Formula & Symmetry & Functional & Lightest principal electron mass [m_e] & Electron effective mass in the heaviest direction [m_e] & Splitting between the lowest and next conduction bands at the conduction band minimum [eV] & Smallest vertical gap to the next band up among states near the conduction band edge [eV] & Absolute CBM offset between spin channels [eV] & Effective hole mass m_h* along the direction of smallest mass [m_e] \\
\hline
ZrSnSi₂Se₆ & P312 & r2SCAN+rVV10 & 2.12 & 3.75 & 0.49 & 0.09 & 0.00 & 0.64 \\